When cesium tin telluride (Cs3SnTe3) (C2/c) is calculated with r²SCAN with spin–orbit coupling, the valence spin splitting is 0.00 meV, the valence spin splitting coefficient α is 0.00 eV Å, the conduction spin splitting is 0.00 meV and the conduction spin splitting coefficient α is 0.00 eV Å. When TlCeCuS3 (Cmcm) is calculated with r²SCAN with spin–orbit coupling, the valence spin splitting is 0.00 meV, the valence spin splitting coefficient α is 0.00 eV Å, the conduction spin splitting is 0.00 meV and the conduction spin splitting coefficient α is 0.00 eV Å. We ran r²SCAN with spin–orbit coupling on barium strontium vanadium oxide (Ba2SrV2O8) (R-3m) and found that its valence spin splitting is 0.00 meV, its valence spin splitting coefficient α is 0.00 eV Å, its conduction spin splitting is 0.00 meV and its conduction spin splitting coefficient α is 0.00 eV Å. When rubidium sodium copper phosphide (RbNa2Cu3P2) (R-3m) is calculated with r²SCAN with spin–orbit coupling, the valence spin splitting is 0.00 meV, the valence spin splitting coefficient α is 0.00 eV Å, the conduction spin splitting is 0.00 meV and the conduction spin splitting coefficient α is 0.00 eV Å. When RbZnP (P-6m2) is calculated with r²SCAN with spin–orbit coupling, the valence spin splitting is 0.00 meV and the conduction spin splitting is 0.00 meV. We ran r²SCAN with spin–orbit coupling on cesium gold hydride (Cs3AuH4) (Imm2) and found that its valence spin splitting is 6 meV, its conduction spin splitting is 8 meV and its conduction spin splitting coefficient α is 0.29 eV Å. When RbTlRe2O8 (P-3m1) is calculated with r²SCAN with spin–orbit coupling, the valence spin splitting is 0.00 meV, the valence spin splitting coefficient α is 0.00 eV Å, the conduction spin splitting is 0.00 meV and the conduction spin splitting coefficient α is 0.00 eV Å. When sodium yttrium magnesium chloride (NaYMgCl6) (P-31c) is calculated with r²SCAN with spin–orbit coupling, the valence spin splitting is 0.00 meV, the valence spin splitting coefficient α is 0.00 eV Å, the conduction spin splitting is 0.00 meV and the conduction spin splitting coefficient α is 0.00 eV Å. When rubidium gold chloride (RbAuCl4) (C2/c) is calculated with r²SCAN with spin–orbit coupling, the valence spin splitting is 0.00 meV, the valence spin splitting coefficient α is 0.00 eV Å, the conduction spin splitting is 0.00 meV and the conduction spin splitting coefficient α is 0.00 eV Å. We ran r²SCAN with spin–orbit coupling on Y(CH3ON)2(HCO2)3 (C2) and found that its valence spin splitting is 0.00 meV and its conduction spin splitting is 1 meV. When Ca2MgSb2 (Cmc21) is calculated with r²SCAN with spin–orbit coupling, the valence spin splitting is 16 meV, the valence spin splitting coefficient α is 0.53 eV Å, the conduction spin splitting is 0.00 meV and the conduction spin splitting coefficient α is 0.06 eV Å. When Pd2V2O7 (C2/c) is calculated with r²SCAN with spin–orbit coupling, the valence spin splitting is 0.00 meV, the valence spin splitting coefficient α is 0.00 eV Å, the conduction spin splitting is 0.00 meV and the conduction spin splitting coefficient α is 0.00 eV Å. When rubidium beryllium scandium telluride (RbBeScTe3) (Cmcm) is calculated with r²SCAN with spin–orbit coupling, the valence spin splitting is 0.00 meV, the valence spin splitting coefficient α is 0.00 eV Å, the conduction spin splitting is 0.00 meV and the conduction spin splitting coefficient α is 0.00 eV Å. When anatase TiO2 is calculated with r²SCAN with spin–orbit coupling, the valence spin splitting is 0.00 meV, the valence spin splitting coefficient α is 0.00 eV Å, the conduction spin splitting is 0.00 meV and the conduction spin splitting coefficient α is 0.00 eV Å. When bismuth gallium selenide (BiGaSe3) (P21/m) is calculated with r²SCAN with spin–orbit coupling, the valence spin splitting is 0.00 meV, the valence spin splitting coefficient α is 0.00 eV Å, the conduction spin splitting is 0.00 meV and the conduction spin splitting coefficient α is 0.00 eV Å. We ran r²SCAN with spin–orbit coupling on SrSn4(PO4)6 (R-3) and found that its valence spin splitting is 0.00 meV, its valence spin splitting coefficient α is 0.00 eV Å, its conduction spin splitting is 0.00 meV and its conduction spin splitting coefficient α is 0.00 eV Å. We ran r²SCAN with spin–orbit coupling on LiMoO2(PO4) (P21/c) and found that its valence spin splitting is 0.00 meV, its valence spin splitting coefficient α is 0.00 eV Å, its conduction spin splitting is 0.00 meV and its conduction spin splitting coefficient α is 0.00 eV Å. When C4H6ClN3O4 (P21/c) is calculated with r²SCAN with spin–orbit coupling, the valence spin splitting is 0.00 meV, the valence spin splitting coefficient α is 0.00 eV Å, the conduction spin splitting is 0.00 meV and the conduction spin splitting coefficient α is 0.00 eV Å. When Cs3HBr2 (P-3m1) is calculated with r²SCAN with spin–orbit coupling, the valence spin splitting is 0.00 meV, the valence spin splitting coefficient α is 0.00 eV Å, the conduction spin splitting is 0.00 meV and the conduction spin splitting coefficient α is 0.00 eV Å. We ran r²SCAN with spin–orbit coupling on C5H7NO5S (P21/c) and found that its valence spin splitting is 0.00 meV, its valence spin splitting coefficient α is 0.00 eV Å, its conduction spin splitting is 0.00 meV and its conduction spin splitting coefficient α is 0.00 eV Å. We ran r²SCAN with spin–orbit coupling on C12H6F2N2O4Zn (Fdd2) and found that its valence spin splitting is 0.00 meV and its conduction spin splitting is 0.00 meV. We ran r²SCAN with spin–orbit coupling on GaSBr (Pca21) and found that its valence spin splitting is 240 meV, its conduction spin splitting is 0.00 meV and its conduction spin splitting coefficient α is 0.06 eV Å.